Calculated properties

Task: estimate the r2SCAN+SOC result for electrons in the conduction band of HoNiSb (space group No. 216) (remark: The undoped crystal's own electrons and holes change the coefficient by 10 μV/K or more up to 10¹⁹ per cm³ at 600 K and up to 10²⁰ at 900 K, and the second set's often at heavier doping and lower temperature too. Those values, of which some even have their sign reversed, hang on the gap, and on giving electrons and holes the same relaxation time. In the DFT code and without spin-orbit coupling, HSE06 gives these bands a gap of 0.44 eV).
Answer: Seebeck coefficient S at T = 600 K and doping concentration 1e+18 cm⁻³ -14 uV/K, Seebeck coefficient S at T = 600 K and doping concentration 1e+19 cm⁻³ -371 uV/K, Seebeck coefficient S at T = 600 K and doping concentration 1e+20 cm⁻³ -291 uV/K and Seebeck coefficient S at T = 600 K and doping concentration 1e+21 cm⁻³ -111 uV/K

Q: What does HSE06+SOC give for electrons in the conduction band of B (space group No. 58)?
A: The Seebeck coefficient S at T = 600 K and doping concentration 1e+18 cm⁻³ is -655 uV/K, the Seebeck coefficient S at T = 600 K and doping concentration 1e+19 cm⁻³ is -457 uV/K, the Seebeck coefficient S at T = 600 K and doping concentration 1e+20 cm⁻³ is -263 uV/K and the Seebeck coefficient S at T = 600 K and doping concentration 1e+21 cm⁻³ is -94 uV/K.

Q: What does HSE06+SOC give for holes in Sn3O4 (space group No. 55)?
A: The Seebeck coefficient S at T = 600 K and doping concentration 1e+18 cm⁻³ is 629 uV/K, the Seebeck coefficient S at T = 600 K and doping concentration 1e+19 cm⁻³ is 431 uV/K, the Seebeck coefficient S at T = 600 K and doping concentration 1e+20 cm⁻³ is 239 uV/K and the Seebeck coefficient S at T = 600 K and doping concentration 1e+21 cm⁻³ is 79 uV/K.

Q: What does r2SCAN+SOC give for holes in La3Cu3Sb4 (space group No. 220) (remark: The undoped crystal's own electrons and holes change the coefficient by 10 μV/K or more up to 10¹⁹ per cm³ at 600 K and up to 10²⁰ at 900 K, and the second set's often at heavier doping and lower temperature too. Those values, of which some even have their sign reversed, hang on the gap, and on giving electrons and holes the same relaxation time. r2SCAN usually makes a gap too narrow. HSE06 gives these bands a gap of 0.40 eV)?
A: The Seebeck coefficient S at T = 600 K and doping concentration 1e+18 cm⁻³ is -91 uV/K, the Seebeck coefficient S at T = 600 K and doping concentration 1e+19 cm⁻³ is 269 uV/K, the Seebeck coefficient S at T = 600 K and doping concentration 1e+20 cm⁻³ is 243 uV/K and the Seebeck coefficient S at T = 600 K and doping concentration 1e+21 cm⁻³ is 86 uV/K.